Crystal, Symmetry, Method, Remark, Result
Li2CuN, #191, r2SCAN+rVV10, -, cell volume (Z = 1) 42.52 Å³
BaMnFeP2, #119, DFT (r2SCAN), "doubtful: the cells may be in different spin or electronic states, so their differences needn't come from the stated change", conventional cell volume 201.6 Å³; number of formula units Z 2
cubic SrSnO3, Pm-3m, PET-OMat-S (machine-learned potential), -, volume of the unit cell 69.54 Å³; number of atoms in the cell 5
Bi2Mo3O12, #14, DFT (r2SCAN), -, volume of the conventional unit cell 960.2 Å³; number of atoms in the cell 68